Simulation summary

With r²SCAN+U+rVV10, we obtain for Br4CoRbTl (space group P2_1/m) an electron effective mass along an axis tilted 5 degrees from [10−1] of 6.2 mₑ, an electron effective mass along b of 14 mₑ and an electron effective mass along an axis tilted 13 degrees from [101] of 14 mₑ.

Calculations on hexagonal BiK3 (space group P6_3/mmc) with r²SCAN+rVV10 yield an electron effective mass in the ab plane of 0.14 mₑ and a me* along c of 0.10 mₑ.

With DFT-r2SCAN, we obtain for Sr2La3PaN6 (space group C2/m) an effective electron mass at 11° to the a direction of 0.46 mₑ, an effective mass of electrons at an angle of 11° to the normal of the ab plane of 0.62 mₑ and an electron effective mass along b of 1.4 mₑ.

Calculations on C10H8N2O (space group P-1) with r²SCAN+rVV10 yield an electron effective mass at 13° from the c axis of 7.8 mₑ and an electron effective mass along an axis tilted 15 degrees from [1−10] of 14 mₑ.

With r²SCAN+U, we obtain for Na2NiNpO6 (space group I4/mmm) an electron effective mass in the ab plane of 1.1 mₑ.

With r²SCAN+rVV10, we obtain for Cu(IO3)2·2H2O (space group P2_1/c) an effective electron mass at 7° to the a direction of 12 mₑ and an electron effective mass along b of 40 mₑ.

Calculations on Ba2BiInTe5 (space group Cmc21) with r²SCAN+rVV10 yield an a-axis electron effective mass of 0.13 mₑ, a me* along c of 0.24 mₑ and an electron effective mass along b of 0.47 mₑ.

With DFT-r2SCAN, we obtain for Ac2HgOsO8 (space group C2/m) an electron effective mass along b of 1.2 mₑ, an electron effective mass along an axis tilted 2 degrees from [101] of 1.5 mₑ and an electron effective mass along an axis tilted 13 degrees from [10−1] of 1.9 mₑ.

Calculations on F7Na2Re (space group C2/c) with DFT-r2SCAN yield an electron effective mass along b of 34 mₑ.

With DFT-r2SCAN, we obtain for AgS2V (space group C2/m) an a-axis electron effective mass of 2.6 mₑ, an electron effective mass along b of 3.8 mₑ and an electron effective mass perpendicular to the ab plane of 36 mₑ.

Calculations on CuF6Ge (space group P-1) with DFT-r2SCAN yield an a-axis electron effective mass of 9.0 mₑ.

With r²SCAN+rVV10, we obtain for C10H14MgN4O8 (space group P-1) an electron effective mass at 6° from the c axis of 2.1 mₑ, an effective electron mass at 6° to the a direction of 3.9 mₑ and an electron effective mass m* along a direction tilted 2° from the reciprocal axis b* of 40 mₑ.

Calculations on CrO8P2SrZn (space group P-1) with r²SCAN+U yield an electron effective mass m* along a direction tilted 12° from the reciprocal axis a* of 0.70 mₑ, an electron effective mass m* along a direction tilted 26° from the reciprocal axis b* of 0.75 mₑ and an electron effective mass along an axis tilted 16 degrees from [01−1] of 1.1 mₑ.

Calculations on BaLa4O15Ti4 (space group P3c1) with DFT-r2SCAN yield an electron effective mass in the ab plane of 2.4 mₑ.

Calculations on BiGeO5Y (space group Pbca) with DFT-r2SCAN yield a me* along c of 0.53 mₑ, an electron effective mass along b of 0.59 mₑ and an a-axis electron effective mass of 0.61 mₑ.

With r²SCAN+U, we obtain for CoFe2V3(PO4)6 (space group P1) an electron effective mass at 17° from the c axis of 23 mₑ, an electron effective mass m* along a direction tilted 18° from the reciprocal axis a* of 40 mₑ and an electron effective mass m* along a direction tilted 15° from the reciprocal axis b* of 42 mₑ.